Computed values

We ran DFT-r2SCAN on trigonal Ho<sub>2</sub>O<sub>2</sub>Se (P-3m1, #164) (600 K) and found that its median heat-carrier MFP is 20 nm, its thermal-conductivity-weighted median phonon group velocity is 2.3 km s⁻¹ and its median heat-carrier lifetime is 9.1 ps.
When Nd3 O7 Ru1 (No. 38) (T = 300 K) is calculated with DFT-r2SCAN, the median heat-carrier MFP is 6.0 nm, the thermal-conductivity-weighted median phonon group velocity is 2.7 km s⁻¹ and the median heat-carrier lifetime is 2.1 ps.
When Cu3AsSe2S2 (C2) (at 300 K) is calculated with DFT-r2SCAN, the median heat-carrier MFP is 96 nm, the thermal-conductivity-weighted median phonon group velocity is 2.4 km s⁻¹ and the median heat-carrier lifetime is 30 ps.
We ran r²SCAN+rVV10 on MnGa2TeSe3 (P1) (at 300 K) and found that its median heat-carrier MFP is 82 nm, its thermal-conductivity-weighted median phonon group velocity is 1.9 km s⁻¹ and its median heat-carrier lifetime is 37 ps.
When orthorhombic Y<sub>2</sub>BaTe<sub>4</sub> (Cmcm, #63) (600 K) is calculated with r²SCAN+rVV10, the median heat-carrier MFP is 3.6 nm, the thermal-conductivity-weighted median phonon group velocity is 1.4 km s⁻¹ and the median heat-carrier lifetime is 2.8 ps.
We ran r²SCAN+rVV10 on rhombohedral ScSbSe<sub>3</sub> (R3m, #160) (300 K) and found that its median heat-carrier MFP is 41 nm, its thermal-conductivity-weighted median phonon group velocity is 2.0 km s⁻¹ and its median heat-carrier lifetime is 15 ps.
When CsSi(P2O7)F (P21) (at 300 K) is calculated with DFT-r2SCAN, the median heat-carrier MFP is 4.2 nm, the thermal-conductivity-weighted median phonon group velocity is 2.2 km s⁻¹ and the median heat-carrier lifetime is 1.8 ps.
We ran DFT-r2SCAN on rhombohedral Cr<sub>2</sub>Ba<sub>3</sub>S<sub>6</sub> (R-3c, #167) (600 K) and found that its median heat-carrier MFP is 11 nm, its thermal-conductivity-weighted median phonon group velocity is 2.4 km s⁻¹ and its median heat-carrier lifetime is 4.3 ps.
We ran DFT-r2SCAN on trigonal In<sub>2</sub>TeO<sub>6</sub> (indium tellurate) (P321, #150) (600 K) and found that its median heat-carrier MFP is 43 nm, its thermal-conductivity-weighted median phonon group velocity is 3.0 km s⁻¹ and its median heat-carrier lifetime is 11 ps.
We ran DFT-r2SCAN on tetragonal ScBa<sub>2</sub>HO<sub>3</sub> (I4mm, #107) (600 K) and found that its median heat-carrier MFP is 26 nm, its thermal-conductivity-weighted median phonon group velocity is 2.7 km s⁻¹ and its median heat-carrier lifetime is 9.3 ps.
When VCoSi (F-43m) (at 600 K) is calculated with DFT-r2SCAN, the median heat-carrier MFP is 28 nm, the thermal-conductivity-weighted median phonon group velocity is 4.0 km s⁻¹ and the median heat-carrier lifetime is 6.9 ps.
We ran DFT-r2SCAN on hexagonal Ti<sub>4</sub>SiN<sub>3</sub> (P6<sub>3</sub>/mmc, #194) (600 K) and found that its median heat-carrier MFP is 17 nm, its thermal-conductivity-weighted median phonon group velocity is 4.2 km s⁻¹ and its median heat-carrier lifetime is 4.1 ps.
We ran DFT-r2SCAN on tetragonal AlPtO<sub>4</sub> (I4<sub>1</sub>md, #109) (600 K) and found that its median heat-carrier MFP is 53 nm, its thermal-conductivity-weighted median phonon group velocity is 3.7 km s⁻¹ and its median heat-carrier lifetime is 13 ps.
We ran r²SCAN+rVV10 on monoclinic TaOBr<sub>3</sub> (tantalum oxytribromide) (C2/m, #12) (300 K) and found that its median heat-carrier MFP is 11 nm, its thermal-conductivity-weighted median phonon group velocity is 4.8 km s⁻¹ and its median heat-carrier lifetime is 2.6 ps.
When monoclinic SnTiO<sub>4</sub> (Cm, #8) (600 K) is calculated with DFT-r2SCAN, the median heat-carrier MFP is 17 nm, the thermal-conductivity-weighted median phonon group velocity is 3.6 km s⁻¹ and the median heat-carrier lifetime is 4.0 ps.
We ran DFT-r2SCAN on L12 Pt<sub>3</sub>Fe (600 K) and found that its median heat-carrier MFP is 6.4 nm, its thermal-conductivity-weighted median phonon group velocity is 1.9 km s⁻¹ and its median heat-carrier lifetime is 2.9 ps.
We ran DFT-r2SCAN on Ta2N (P-31m) (at 300 K) and found that its median heat-carrier MFP is 86 nm, its thermal-conductivity-weighted median phonon group velocity is 1.6 km s⁻¹ and its median heat-carrier lifetime is 57 ps.
We ran DFT-r2SCAN on Sm2ReO5 (P4/n) (at 600 K) and found that its median heat-carrier MFP is 18 nm, its thermal-conductivity-weighted median phonon group velocity is 2.5 km s⁻¹ and its median heat-carrier lifetime is 6.0 ps.
When SrMgSn(PO4)2 (P-1) (at 300 K) is calculated with DFT-r2SCAN, the median heat-carrier MFP is 13 nm, the thermal-conductivity-weighted median phonon group velocity is 2.2 km s⁻¹ and the median heat-carrier lifetime is 5.1 ps.
When triclinic NiAg<sub>2</sub>GeS<sub>4</sub> (P1, #1) (300 K) is calculated with DFT-r2SCAN, the median heat-carrier MFP is 8.8 nm, the thermal-conductivity-weighted median phonon group velocity is 1.7 km s⁻¹ and the median heat-carrier lifetime is 5.0 ps.
When tetragonal VNiMg<sub>30</sub>O<sub>32</sub> (P4/mmm, #123) (300 K) is calculated with r²SCAN+U, the median heat-carrier MFP is 280 nm, the thermal-conductivity-weighted median phonon group velocity is 6.2 km s⁻¹ and the median heat-carrier lifetime is 48 ps.
We ran DFT-r2SCAN on rhombohedral MgGeB<sub>2</sub>O<sub>6</sub> (R-3, #148) (600 K) and found that its median heat-carrier MFP is 16 nm, its thermal-conductivity-weighted median phonon group velocity is 4.6 km s⁻¹ and its median heat-carrier lifetime is 3.3 ps.
We ran r²SCAN+rVV10 on orthorhombic GaSCl (Pmn2<sub>1</sub>, #31) (600 K) and found that its median heat-carrier MFP is 5.8 nm, its thermal-conductivity-weighted median phonon group velocity is 2.0 km s⁻¹ and its median heat-carrier lifetime is 2.6 ps.
When orthorhombic CrAlPt<sub>2</sub>O<sub>8</sub> (Immm, #71) (300 K) is calculated with DFT-r2SCAN, the median heat-carrier MFP is 110 nm, the thermal-conductivity-weighted median phonon group velocity is 3.8 km s⁻¹ and the median heat-carrier lifetime is 27 ps.